Within DFT (PBEsol), EuNiSn3 (space group I4mm) is found to have a conventional cell volume of 231.7 Å³, a number of formula units Z of 2 and a volume per atom of 23.17 Å³. rhombohedral Ga₂GeTe (space group R3̄m) was studied in DFT (PBEsol), where its unit cell volume (hexagonal axes, Z = 3) equals 257.4 Å³. Mg2IrH6 (space group Fm-3m) was studied in DFT (r2SCAN), where its unit cell volume equals 291.2 Å³ and its number of formula units Z equals 4. Within DFT (PBEsol), Ag3Sb (space group Pmm2) is found to have a unit-cell volume (Z = 1) of 75.31 Å³ and a volume per atom of 18.83 Å³. monoclinic In₂GaAlSb₄ (indium gallium aluminum antimonide) (space group Pm) was studied in DFT (PBEsol), where its volume of the unit cell equals 252.1 Å³ and its number of atoms in the cell equals 8. Within DFT (PBEsol), rhombohedral HfTa₂CrC₃ (hafnium tantalum chromium carbide) (space group R3m) is found to have a unit cell volume (hexagonal axes) of 243.9 Å³ and a number of atoms in the cell of 21. Within HSEsol, orthorhombic Y₂Ni₂Cu intermetallic (space group Immm) is found to have a volume of the conventional unit cell (Z = 2) of 173.7 Å³ and a volume per atom of 17.37 Å³. Within r²SCAN+rVV10, UReO6 (space group Pc) is found to have a unit-cell volume (Z = 2) of 253.3 Å³.